Computed values

Formula & Space group & System & Functional & Remark & Result \\
\hline
Ba$_2$CaPd$_4$Sb$_3$ & P$\bar{4}$m2 & - & r²SCAN+rVV10 & - & mean Bader charge (Ba) 1.25 e; mean Bader charge (Ca) 1.32 e; mean Bader charge (Pd) -0.73 e; mean Bader charge (Sb) -0.30 e \\
Hg$_2$CdTe$_2$S & Cmc2$_1$ & - & r²SCAN+rVV10 & without LO-TO splitting & highest zone-center phonon frequency 273 cm⁻¹ \\
BaY$_2$F$_8$ & C2/m & absolute temperature 600 K & r2SCAN & - & cubic forces at classical thermal displacements percent of harmonic 24; four phonon percent of heat carrying phonons scattering 17; tunnelling percent of conductivity 36 \\
In2AlAs3 & I-4m2 & - & r²SCAN+rVV10 & - & bulk modulus 66 GPa \\
Cd3Zn2S3Te2 & Cm & (010) surface, 4.2 Å film & HSE06 & - & calculated smallest direct gap 3.159 eV \\
YCd4O(BO3)3 & Cm & holes & r²SCAN with spin–orbit coupling & - & Seebeck coefficient at 900 K (doping 1e+18 per cm³) 789 μV/K; Seebeck coefficient at 900 K (doping 1e+19 per cm³) 590 μV/K; Seebeck coefficient at 900 K (doping 1e+20 per cm³) 393 μV/K; Seebeck coefficient at 900 K (doping 1e+21 per cm³) 200 μV/K \\
β-Ga$_2$O$_3$ & - & Hf–O complex (Hf$_{Ga}$–O$_{i}$) & HSE06 & shallow levels aren't counted & highest stable charge 2 e; lowest stable charge -1 e \\
a-Bi$_{19.4}$Zr$_{8.1}$Ta$_{7.8}$O$_{64.7}$ & - & - & r²SCAN+rVV10 & a learned potential made the glass & Cahill-Pohl minimum thermal conductivity at 300 K 0.61 W/(m K); Cahill-Pohl minimum thermal conductivity at high temperature 0.64 W/(m K); longitudinal speed of sound 3.40 km/s; transverse speed of sound 1.82 km/s \\
ScIn$_5$O$_4$ & P$\bar{3}$ & - & r2SCAN & - & density 6.63 g/cm³; energy above competing phases 69 meV/atom; cohesive energy 4.41 eV/atom; states at Fermi level 0.15 per eV per atom \\
InGa2As3 & Imm2 & - & r2SCAN & - & lowest optical phonon at the zone centre (negative if imaginary) 63.40 cm⁻¹; mean lattice thermal conductivity at 300 K 20.76 W/(m K); mean lattice thermal conductivity at 300 K with a single isotope of each element 20.93 W/(m K) \\
La$_3$InTe$_6$ & Cmc2$_1$ & - & HSE06 & - & calculated band gap 1.54 eV \\
Ba6Si & P21/m & - & r2SCAN & - & density 3.66 g/cm³; cohesive energy 2.59 eV/atom; states at Fermi level 0.68 per eV per atom \\